r2SCAN+U gives MgFeSb4O12 (space group #65) a total spin moment per formula unit of 0.00 μB.
PBEsol predicts that LiPr2O3H (space group #71) (remark: another spin order may be lower) has a total spin moment per formula unit of 4.00 μB.
HSE06 gives wurtzite-derived Mg2SbN3 (space group Cmc21) a total spin moment per formula unit of 0.00 μB.
LDA gives Ti6VSiC4 (space group #187) (remark: another spin order may be lower) a total spin moment per formula unit of 0.64 μB.
r²SCAN gives Pb2VO4 (space group #139) (remark: other calculations of this phase find no net moment) a total spin moment per formula unit of 1.00 μB.
r²SCAN gives trirutile Ta2VO6 a total spin moment per formula unit of 0.00 μB.
HSE06 predicts that CuGaSe2 (space group #21) has a total spin moment per formula unit of 0.00 μB.
r2SCAN+U gives ZnFeF5 (space group P-1) a total spin moment per formula unit of 0.00 μB.
r²SCAN predicts that Cr4PtGa17 (space group F-43m) has a total spin moment per formula unit of 0.00 μB.
r2SCAN-L gives Fe4PtNi (space group #191) (remark: another spin order may be lower) a total spin moment per formula unit of 9.42 μB.
r²SCAN gives Mn2Ga2Si (space group #164) a total spin moment per formula unit of 4.74 μB.
r2SCAN+U gives Mg2Mn3Fe7O16 (space group #6) a total spin moment per formula unit of 11.00 μB.
r2SCAN+U+rVV10 predicts that Rb3Fe4Cl12 (space group #148) has a total spin moment per formula unit of 0.00 μB.
r²SCAN predicts that Zr2Fe5AlB2 (space group #55) has a total spin moment per formula unit of 0.00 μB.
rVV10 gives WVTe4 (space group #38) (remark: another spin order may be lower) a total spin moment per formula unit of 0.96 μB.
r²SCAN gives ScNiZn (space group #63) a total spin moment per formula unit of 0.00 μB.